Calculated properties

- orthorhombic GaY4SiN (Cmcm, #63): DFT (r2SCAN) real relative permittivity (n² − k²) at 633 nm -0.09, Im(ε) at 633 nm 15
- tetragonal CrW4Ta (P4/mmm, #123): DFT (r2SCAN) real relative permittivity (n² − k²) at 633 nm 0.60, Im(ε) at 633 nm 24
- tetragonal Zn4PdY5 (P4/mmm, #123): DFT (r2SCAN) real relative permittivity (n² − k²) at 633 nm -0.65, Im(ε) at 633 nm 14
- rhombohedral CuIr3Ce2 (R-3m, #166): DFT (r2SCAN) real relative permittivity (n² − k²) at 633 nm -1.1, Im(ε) at 633 nm 28
- monoclinic MoBiS (C2/m, #12): r2SCAN+rVV10 real relative permittivity (n² − k²) at 633 nm 12, Im(ε) at 633 nm 18
- L12 Pb3La: DFT (r2SCAN) real relative permittivity (n² − k²) at 633 nm -17, Im(ε) at 633 nm 22
- hexagonal Ag2Y2GeSi (P-6m2, #187): DFT (r2SCAN) real relative permittivity (n² − k²) at 633 nm -2.5, Im(ε) at 633 nm 24
- orthorhombic Au2Sc7Te2 (Imm2, #44): DFT (r2SCAN) real relative permittivity (n² − k²) at 633 nm -0.04, Im(ε) at 633 nm 13
- rhombohedral Zn2Mg15Ba2 (R-3m, #166): DFT (r2SCAN) real relative permittivity (n² − k²) at 633 nm -22, Im(ε) at 633 nm 18
- tetragonal Ga2Pt2FeMnTi2 (P-4m2, #115): DFT (r2SCAN) real relative permittivity (n² − k²) at 633 nm 8.3, Im(ε) at 633 nm 21
- MgPtCuAu (Pmmm): DFT (r2SCAN) real relative permittivity (n² − k²) at 633 nm -8.4, Im(ε) at 633 nm 20
- orthorhombic Ga2AuCa (Cmcm, #63): DFT (r2SCAN) real relative permittivity (n² − k²) at 633 nm -2.9, Im(ε) at 633 nm 20